| formula | symmetry | functional | convex hull distance ΔE_hull [meV atom⁻¹] | E_coh per atom [eV atom⁻¹] | ρ_calc [g cm⁻³] | formation energy per atom including spin-orbit coupling [eV atom⁻¹] |
|---|---|---|---|---|---|---|
| Ba₂HO₆Pu | P1, No. 1 | r2SCAN | 25 | 5.26 | 6.36 | -2.649 |